First-principles data

| Formula | Symmetry | Functional | Result |
|---|---|---|---|
| palladium lead germanide (Pd₉Pb₂Ge) | P3̄m1, no. 164 | PET-OMat-S (machine-learned potential) | cell volume 200.1 Å³; number of atoms in the cell 12 |
| Ta-Fe-Ga compound Ta₄FeGa | P4/mmm, no. 123 | DFT-r2SCAN | cell volume (Z = 1) 98.64 Å³ |
| TiTaMo4 | Cmmm | HSE12s | unit cell volume 189.4 Å³; number of atoms in the cell 12 |
| sodium indium chloride (NaInCl₄) | R3̄m, no. 166 | PBE+D3(BJ) | unit cell volume (hexagonal axes, 18 atoms) 432.1 Å³ |
| Pb₂Sn₂Se₃Te | P4/mmm, no. 123 | DFT (LDA) | unit cell volume 222.1 Å³; number of formula units Z 1; volume per atom 27.76 Å³ |
| Rh-Zn-In compound Rh₂ZnIn₅ | P4₂/m, no. 84 | DFT-r2SCAN | cell volume V (16 atoms) 343.2 Å³ |
| hafnium niobium boride (HfNbB₄) | Pmmm, no. 47 | PET-OMAD-S (machine-learned potential) | unit cell volume (6 atoms) 56.30 Å³ |
| hafnium zirconium selenide (Hf₂ZrSe₄) | P1, no. 1 | DFT-PBEsol | unit cell volume 149.7 Å³; number of atoms in the cell 7 |
| BaSr3Bi2O | Immm | DFT-HSE06 | cell volume V 466.8 Å³; number of atoms in the cell 14 |
| Sc₂BrCl₂ | C2/m, no. 12 | DFT-r2SCAN | unit cell volume (Z = 4) 519.6 Å³ |
| TiWS₂Se₂ | P6̄m2, no. 187 | GFN1-xTB (tight binding) | unit-cell volume (6 atoms) 105.8 Å³ |
| Al₃P₂As | P3m1, no. 156 | PET-OMAD-S (machine-learned potential) | volume of the unit cell (6 atoms) 127.4 Å³ |